DFT results

florenskyite (TiFeP)
functional: r2SCAN meta-GGA
distance to the convex hull: 16 meV atom⁻¹
atomisation energy per atom: 5.23 eV atom⁻¹
DOS at the Fermi level: 0.58 per eV per atom
γ_bare: 4.08 mJ/(mol K²)
ρ_calc: 5.93 g/cm³

BaAu₂Ga (Pnma)
functional: r2SCAN meta-GGA
distance to the convex hull: 66 meV atom⁻¹
atomisation energy per atom: 3.56 eV atom⁻¹
DOS at the Fermi level: 0.26 per eV per atom
γ_bare: 2.48 mJ/(mol K²)
ρ_calc: 10.25 g/cm³
ΔEf with SOC: -0.632 eV atom⁻¹

V5MnFe4 (P4/mmm)
functional: PBEsol+DMFT
Sommerfeld constant: 94.85 mJ/(mol K²)

TaRuAl (I4mm), in the MoRuAl lattice
functional: PBEsol+DMFT
Sommerfeld constant: 5.478 mJ/(mol K²)

HfV2C2 (R-3m)
functional: PBEsol+DMFT
Sommerfeld constant: 6.155 mJ/(mol K²)

Ca₈RuAg₂ (Cm)
functional: r2SCAN meta-GGA
distance to the convex hull: 92 meV atom⁻¹
atomisation energy per atom: 2.65 eV atom⁻¹
DOS at the Fermi level: 0.64 per eV per atom
γ_bare: 16.7 mJ/(mol K²)
ρ_calc: 2.96 g/cm³

ErPdAl (Pnma)
functional: r2SCAN meta-GGA
distance to the convex hull: 0.0 meV atom⁻¹
DOS at the Fermi level: 0.40 per eV per atom
γ_bare: 2.82 mJ/(mol K²)
ρ_calc: 8.65 g/cm³

Ti₂ZnC MAX phase
functional: r2SCAN meta-GGA
S_vib at 50 K: 9.6 J/(mol K)
S_vib at 100 K: 28.0 J/(mol K)
S_vib at 200 K: 64.8 J/(mol K)
S_vib at 298 K: 94.4 J/(mol K)
S_vib at 600 K: 156.0 J/(mol K)
S_vib at 1000 K: 205.2 J/(mol K)